First-principles data

Within HSE06, on the structure from r2SCAN+U, of the electrons alone, at long wavelengths, triclinic Cu3MgV4O14 (P1) is found to have an optical birefringence of 0.144 and a RI of 1.963.
Within r2SCANh, of the electrons alone, at long wavelengths, tetragonal Cu2CdO4 (I41/a) is found to have an optical birefringence of 0.655 and a RI of 2.802.
triclinic LiAlMo2O8 (P-1) was studied in HSE06, of the electrons alone, at long wavelengths, where its optical birefringence equals 0.033 and its RI equals 1.795.
Within r2SCANh, of the electrons alone, at long wavelengths, orthorhombic Zn2TeS (Pna21) is found to have an optical birefringence of 0.036 and a RI of 2.516.
orthorhombic SrCaMnTiO6 (Pma2) was studied in HSE06, on the structure from r2SCAN+U, of the electrons alone, at long wavelengths, where its optical birefringence equals 0.074 and its RI equals 2.445.
Within r2SCAN, of the electrons alone, at long wavelengths, orthorhombic Ba3Zn7O10 (Pmmm) is found to have an optical birefringence of 0.018 and a RI of 2.137.
Within B3LYP, of the electrons alone, at long wavelengths, trigonal PbZr2O6 (P-31m) is found to have an optical birefringence of 0.131 and a RI of 2.265.
fergusonite LaNbO4 (C2/c) was studied in r2SCANh, of the electrons alone, at long wavelengths, where its optical birefringence equals 0.088 and its RI equals 2.054. Measurements on it find a refractive index of 2.087 (at 589 nm, least principal value).
YCrGeO5 (Pbam) was studied in HSE06, on the structure from r2SCAN+U, of the electrons alone, at long wavelengths, where its optical birefringence equals 0.083 and its RI equals 2.010.
rhombohedral In6WO12 (R-3) was studied in HSE06, of the electrons alone, at long wavelengths, where its optical birefringence equals 0.051 and its RI equals 2.110.
tetragonal Ba3Sc2O6 (I4/mmm) was studied in HSE06, of the electrons alone, at long wavelengths, where its optical birefringence equals 0.013 and its RI equals 1.938.
monoclinic BaSr4O5 (C2/m) was studied in r2SCANh, of the electrons alone, at long wavelengths, where its optical birefringence equals 0.003 and its RI equals 1.863.